When Al on Ga's site next to Mg on Ga's site in beta-Ga2O3 (space group C2/m) is calculated with PBE0, the (0/+) donor level above the valence band is 0.89 eV and the (-/0) acceptor level above the valence band is 1.21 eV.
We ran r2SCAN meta-GGA on HfCu4Se4 (space group I-42m) and found that its ∂Eg/∂p is 36.9 meV/GPa, its computed dE_g/d ln V is -2.45 eV, its computed hydrostatic deformation potential of the lowest direct gap (dE/d ln V) is -2.45 eV and its modulus of hydrostatic compression is 66.3 GPa.
We ran r2SCAN meta-GGA on Ir12Ba7B12 (space group R-3m) and found that its unscreened free-carrier plasma energy ħω_p is 1.64 eV, its solar absorptance at zero transmittance is 59 %, its luminous transmittance of a 10 nm thick film is 31 % and its absorptive part ε2 of the interband dielectric function averaged from 800 to 2500 nm is 13.
When PdSmAs (space group P63mc) is calculated with r2SCAN meta-GGA, the enthalpy of formation is -1.3 eV atom⁻¹.